1. CaOCl (C2/m, #12): MACE-MPA-0+D3(BJ) (machine-learned potential) conventional cell volume (Z = 4) 232.5 Å³
2. spinel Sc2MgS4: DFT-r2SCAN conventional cell volume 1210 Å³, number of atoms in the cell 56
3. MgZnO2 (magnesium zinc oxide) (P-6m2, #187): DFT-r2SCAN conventional cell volume 44.60 Å³, number of atoms in the cell 4
4. BrF3 (P212121, #19): r2SCAN+rVV10 conventional cell volume (Z = 4) 243.2 Å³, volume per atom 15.20 Å³
5. Zr8Al (I4/mmm): DFT-r2SCAN conventional cell volume 402.3 Å³, number of atoms in the cell 18
6. K2SICl3Br2 (Fmm2, #42): DFT-PBEsol conventional cell volume (Z = 4) 1041 Å³, volume per atom 28.93 Å³
7. intermetallic CrFe5Ni (R3m, #160): DFT-r2SCAN (remark: doubtful) conventional cell volume (hexagonal axes, 21 atoms) 249.5 Å³, volume per atom 11.88 Å³
8. intermetallic Fe2Co3 (R-3m, #166): DFT (LDA) conventional cell volume (hexagonal axes, 15 atoms) 156.9 Å³
9. CaF2 (calcium fluoride) (Fm-3m, #225): DFT-PBEsol conventional cell volume (Z = 4) 159.8 Å³
10. ScPS (Pnma, #62): DFT-r2SCAN conventional cell volume 204.4 Å³, number of atoms in the cell 12
11. AgAu(CN)4 (P2/c): DFT-r2SCAN conventional cell volume (Z = 2) 393.0 Å³, volume per atom 19.65 Å³
12. MnV11N6H2 (Pm): DFT-r2SCAN conventional cell volume (Z = 1) 188.8 Å³, volume per atom 9.440 Å³
13. Cu2IrCoHf2Sc2 (P-4m2, #115): DFT-r2SCAN conventional cell volume (Z = 1) 131.3 Å³
14. rhombohedral BaBiO3 (R-3): MACE-MPA-0 (machine-learned potential) conventional cell volume (hexagonal axes) 515.7 Å³, number of atoms in the cell 30
15. Nb3Co4Ge4 (niobium cobalt germanide) (Immm, #71): SevenNet-l3i5 (machine-learned potential) conventional cell volume (Z = 2) 310.3 Å³
16. LaCuGa2 (R-3m): DFT-r2SCAN conventional cell volume (hexagonal axes) 249.6 Å³, number of formula units Z 3